Calculated properties

Calculations on monoclinic Pd8InAl2 (#12) with PET-OMat-S (machine-learned potential) yield a unit-cell volume of 341.3 Å³ and a number of atoms in the cell of 22.
Calculations on SnSi2 (Cm) with PBEsol yield a unit-cell volume (24 atoms) of 586.0 Å³.
Calculations on NaIn3P2Te2 (P-4m2) with CHGNet 0.3.0+D3(BJ) (machine-learned potential) yield a unit-cell volume (Z = 1) of 248.6 Å³.
With r2SCAN+D3(BJ), we obtain for Ge2TeSe6 (P-31m) a unit-cell volume (9 atoms) of 224.2 Å³.